Calculated properties

GdIr2 [Fd-3m] by optB88-vdW -> net moment 2.34 μB/atom; vs experimental value: saturation moment per atom = 2.28 μB (cubic Laves)
Ge2InPr2 [No. 127] by r2SCAN -> states at the Fermi level 0.41 per eV per atom
Rb2S2 [P-62m] by r²SCAN+rVV10 (remark: without LO-TO splitting) -> top optical phonon 484 cm-1
HfRu4Ti3 [No. 47], Ru-99 Mossbauer data by r2SCAN -> mean isomer shift against Ru metal -0.01 mm/s
rutile O2Ru, [110]–[001] shear strain: +4.5% by TASK -> density of states within about 0.2 eV of the Fermi level 0.515 states/eV per atom
O12P2WZr2 [No. 60], V_W defect by r²SCAN with HSE06 band edges -> transition level above valence band (-3/-4) 4.24 eV, transition level below conduction band (-3/-4) 1.04 eV
mullite-type Al2Bi2Fe2O9 by r²SCAN+U -> gap slope with pressure 4.6 meV/GPa, calculated gap slope with log volume -0.46 eV, calculated least direct gap slope with log volume -0.60 eV, log moment slope with log volume 0.03, hydrostatic bulk modulus 100 GPa
TiHf4NbC6 [P3m1], P substituting for C (site 1 of 6), 1 in 24 by r²SCAN+SOC (remark: doubtful) -> density of states within about 0.4 eV of the Fermi level 0.187 states/eV per atom
Ir3MgNb2 [No. 123] by r2SCAN -> reflectance (450 nm) 58 %, reflectance (550 nm) 58 %, reflectance (633 nm) 55 %, reflectance (650 nm) 55 %
AuPdZn [No. 8], (001) plane strained biaxially by -0.75% by PET-OMat-S (machine-learned potential) -> energy relative to the unstrained cell 1.009 meV/atom, mean in-plane stress, positive in tension -1.340 GPa
Al2CS [No. 164] by r²SCAN+rVV10 -> net moment 0.00 μB/atom
Zn2OS [I-42d], F on S's site by r²SCAN with HSE06 band edges -> transition level above valence band (+1/0) 2.53 eV, transition level below conduction band (+1/0) 0.03 eV
BiIrO8Sc2 [No. 65] by r2SCAN -> net moment 0.00 μB/atom
Sr2ZrIrO6 [I4/m] by r2SCAN -> mean field temperature 334 K, Curie Weiss temperature 334 K, magnon bandwidth 263 meV
Ac2K2O10Ti3 [No. 139] by r2SCAN -> mean electron mass 0.70 m_e
Cu2In2S3Se [No. 5] by HSE06 -> calculated band gap 1.09 eV; vs experimental value: CuInS1.5Se0.5 (alloy, I-42d): band gap = 1.3 eV (film, spray pyrolysis)
bilayer with HfSSe on top of MoTe2 by r²SCAN+rVV10 -> binding energy 15.67 meV/Å², spacing 3.662 Å, interface dipole 0.134 eV
Cl6RbSrV [No. 149] by r²SCAN+U+rVV10 -> energy above hull 74 meV/atom, density 2.56 g/cm³
In4Pd2Rh [No. 139] by r2SCAN -> electrons per atom (filled shells, Rh 4d) 8.5, band centre from the Fermi level (filled shells, Rh 4d) -2.45 eV, electrons per atom (filled shells, Pd 4d) 9.4, band centre from the Fermi level (filled shells, Pd 4d) -3.57 eV, electrons per atom (filled shells, In 5s) 1.0, band centre from the Fermi level (filled shells, In 5s) -6.57 eV
Br3I3K8O [No. 166] by r²SCAN+rVV10 -> mean electron mass 0.48 m_e
AsNi3Se [No. 26] by r2SCAN (remark: elastically unstable) -> elastic constant (C44) 39.1 GPa, elastic constant (C55) -13.3 GPa, elastic constant (C66) 10.2 GPa
Al9Ga2SiZr4 [No. 47] by r2SCAN -> unscreened plasma energy of free electrons 4.31 eV, least unscreened plasma energy over polarisations 2.84 eV, lowest plasmon 16.26 eV, sunlight absorbed by an opaque piece 42 %, daylight through a 10 nm film 15 %, width of hyperbolic range 0.00 eV
H3InO3 [No. 148] by PBE -> energy of formation -1.25 eV/atom; vs experimental value: H3InO3 (Im-3): formation enthalpy = -895 kJ/mol (298 K)
AlK2Te4Tl [No. 121] by r²SCAN+D3(BJ)-ATM -> lowest optical phonon at the zone centre (negative if imaginary) 43.89 cm⁻¹